DFT results

We ran HSE06 on BaCaMgP2 in Cmc2_1 and found that its conventional cell volume (Z = 4) is 520.0 Å³.

When Sc8Ru6CoRh in Cmmm is calculated with PET-OMAD-S (machine-learned potential), the conventional cell volume (32 atoms) is 502.8 Å³.

When In5AsP4 in P4/mmm is calculated with r2SCAN+rVV10, the unit cell volume (10 atoms) is 222.8 Å³.

When Pb5MgSe3Te3 in P3m1 is calculated with r²SCAN, the volume of the conventional unit cell is 366.5 Å³, the number of formula units Z is 1 and the volume per atom is 30.54 Å³.

We ran PET-OMAD-S (machine-learned potential) on BePbSTe in R3m and found that its unit cell volume (hexagonal axes, 12 atoms) is 269.1 Å³.

When Ba3Ca4Ge13 in P2_1/m is calculated with r²SCAN, the cell volume is 1018 Å³, the number of formula units Z is 2 and the volume per atom is 25.46 Å³.

We ran PET-MAD-S 1.6 (machine-learned potential) on BaPb3S6Sr2 in C2/m and found that its unit cell volume (Z = 2) is 675.7 Å³ and its volume per atom is 28.16 Å³.

When Tb4Te15Y6 in C2/m is calculated with r2SCAN+D4, the conventional cell volume is 1750 Å³ and the number of atoms in the cell is 50.

When Ni4PbSc in Cmmm is calculated with LDA, the unit cell volume (Z = 2) is 170.7 Å³.

When GaInO3 in C2/m is calculated with SevenNet-0 (machine-learned potential), the conventional cell volume is 242.0 Å³ and the number of formula units Z is 4.

When GeSiW in I4mm is calculated with PBEsol, the unit cell volume is 84.74 Å³, the number of formula units Z is 2 and the volume per atom is 14.12 Å³.

We ran BEEF-vdW on chalcopyrite AgAlSe2 and found that its unit cell volume is 413.9 Å³ and its number of atoms in the cell is 16.

We ran r2SCAN+rVV10 on O7SeTe2 in Pmn2_1 and found that its volume of the unit cell is 301.4 Å³ and its number of formula units Z is 2.

We ran r2SCAN+rVV10 on MoO7SbY in P-1 and found that its volume of the unit cell is 290.8 Å³ and its number of atoms in the cell is 20.

When Ga2MnN3 in Imm2 is calculated with r²SCAN, the conventional cell volume is 138.7 Å³, the number of atoms in the cell is 12 and the volume per atom is 11.56 Å³.

We ran rev-vdW-DF2 on CuGeMg2O4 in Cm and found that its cell volume V is 166.4 Å³, its number of atoms in the cell is 16 and its volume per atom is 10.40 Å³.

When LuO6Sc2Ti in R32 is calculated with MACE-MPA-0 (machine-learned potential), the unit cell volume (hexagonal axes, 30 atoms) is 360.7 Å³ and the volume per atom is 12.02 Å³.

When In2TaTi5 in I4/mmm is calculated with PBEsol, the unit cell volume is 282.9 Å³, the number of atoms in the cell is 16 and the volume per atom is 17.68 Å³.

When BiCl6CsK2 in C2/c is calculated with r2SCAN+rVV10, the cell volume (Z = 8) is 2467 Å³ and the volume per atom is 30.84 Å³.

We ran r²SCAN on Ru3Sc2Zr in P4/mmm and found that its unit cell volume (6 atoms) is 99.78 Å³ and its volume per atom is 16.63 Å³.

We ran HSE06 on AlAsIn4Sb4 in Imm2 and found that its volume of the unit cell is 647.8 Å³ and its number of atoms in the cell is 20.

When NbO8Ta2Ti in P-1 is calculated with PBEsol, the cell volume V is 136.8 Å³ and the number of atoms in the cell is 12.

We ran r²SCAN on Ba3Pd2Zn2 in Immm and found that its cell volume is 420.6 Å³, its number of atoms in the cell is 14 and its volume per atom is 30.04 Å³.

We ran r2SCAN+rVV10 on C15H16INO in P-1 and found that its volume of the conventional unit cell is 685.4 Å³ and its number of atoms in the cell is 68.

When Co2Ni3Pt in P3m1 is calculated with PBEsol, the unit-cell volume is 68.74 Å³, the number of formula units Z is 1 and the volume per atom is 11.46 Å³.

When HfO8SnZr2 in I-4 is calculated with PBEsol, the conventional cell volume (24 atoms) is 267.6 Å³ and the volume per atom is 11.15 Å³.

We ran PBEsol on Ca3Cd4In2 in C2/m and found that its unit cell volume (18 atoms) is 451.6 Å³.

When full-Heusler Ru2SnZr is calculated with r²SCAN, the unit cell volume (Z = 4) is 267.0 Å³.

We ran r2SCAN+rVV10 on Bi2O5Zr in P1 and found that its unit cell volume is 490.6 Å³, its number of atoms in the cell is 32 and its volume per atom is 15.33 Å³.

We ran HSE06+D3(BJ) on C5H3At2N in Fmm2 and found that its unit cell volume is 712.3 Å³, its number of formula units Z is 4 and its volume per atom is 16.19 Å³.

We ran PBEsol on GaNi4Zn3 in I4/mmm and found that its conventional cell volume (Z = 2) is 185.0 Å³.

We ran r2SCAN+rVV10 on BaMg8N8Sr3 in P2/m and found that its cell volume is 291.0 Å³ and its number of formula units Z is 1.